DFT results

PBE gives Sr2TiN2Br2 (I4/mmm) a unit cell volume (Z = 2) of 298.3 Å³. PBEsol gives Ni6Ga4AlIn (I4/mmm) a unit-cell volume of 297.1 Å³ and a number of atoms in the cell of 24. PET-OMat-S (machine-learned potential) gives ZnCo2Ge (Fm-3m) a cell volume (16 atoms) of 189.5 Å³ and a volume per atom of 11.84 Å³. r2SCAN+D3(BJ)-ATM predicts that Ti<sub>2</sub>CaSrO<sub>6</sub> (I-42m) has a cell volume V of 229.4 Å³, a number of formula units Z of 2 and a volume per atom of 11.47 Å³. HSE06 gives B2 FeCo a cell volume V of 23.62 Å³ and a number of formula units Z of 1. r2SCAN predicts that CrZnKO<sub>4</sub>F (Pna2<sub>1</sub>) has a unit cell volume (64 atoms) of 981.1 Å³. PBE gives Li2MnSb (Fm-3m) a cell volume V (16 atoms) of 272.5 Å³. HSE12s gives Mo6N (P-31m) a unit cell volume of 97.81 Å³ and a number of formula units Z of 1. r2SCAN predicts that MnMgSe<sub>2</sub> (P4/mmm) (remark: not the ground state) has a unit cell volume of 245.2 Å³ and a number of atoms in the cell of 12. BEEF-vdW predicts that AlW<sub>2</sub>V<sub>3</sub> (P4/mmm) has a conventional cell volume (Z = 1) of 87.80 Å³ and a volume per atom of 14.63 Å³. PBE gives In<sub>2</sub>AlY (P4/mmm) a conventional cell volume of 93.01 Å³ and a number of formula units Z of 1. MACE-MPA-0 (machine-learned potential) gives CoPtNi<sub>2</sub> (P4/mmm) a unit cell volume (4 atoms) of 49.27 Å³. MACE-MPA-0 (machine-learned potential) predicts that InSr<sub>4</sub>Si<sub>3</sub> (Pmm2) has a unit cell volume of 238.1 Å³ and a number of formula units Z of 1. PBE gives MnMg<sub>2</sub>NaO<sub>4</sub> (P4/mbm) a unit cell volume of 162.4 Å³ and a number of atoms in the cell of 16. HSE06 predicts that Y3ZrO (Pm-3m) has a volume of the unit cell (Z = 1) of 113.3 Å³ and a volume per atom of 22.66 Å³. PBEsol predicts that V<sub>3</sub>Zr<sub>3</sub>C<sub>2</sub>N<sub>4</sub> (P3m1) has a unit cell volume of 123.7 Å³, a number of formula units Z of 1 and a volume per atom of 10.31 Å³.